Computed values

Compound, Symmetry, Method, Result
Sr4Sb2Te, I-42d, r2SCAN+rVV10, unit cell volume (28 atoms) 983.6 Å³
MgCrMoO6, Cm, MACE-MPA-0 (machine-learned potential), unit cell volume (Z = 2) 264.2 Å³
Co2ZrPb, Fm-3m, r²SCAN, unit cell volume (Z = 4) 256.0 Å³; volume per atom 16.00 Å³
Fe9NbO16, P21, r2SCAN+U, unit cell volume 598.0 Å³; number of atoms in the cell 52